Computed values

ZrMoS$_4$ [Pm, monoclinic], +3% biaxial strain parallel to (001) by r2SCAN+D3(BJ) -> maximum distance from Mo to its first-shell neighbors 2.468 angstrom, strain perpendicular to the (001) plane -1.942 %